IrPt3Ge4 (Pm) by DFT-r2SCAN → energy above hull (E_hull) 2 meV per atom, E_coh 5.42 eV atom⁻¹, DOS(EF) 0.27 per eV per atom, unrenormalised electronic heat capacity coefficient 5.04 mJ/(mol K²), density 13.76 g/cc, spin-orbit-corrected formation energy per atom -0.431 eV atom⁻¹